* hexagonal V3Ca5O13 (P6_3/m), element: V: PBEsol+U+V (U and V by linear response) largest moment of an atom by PBEsol+U+V 0.84 μB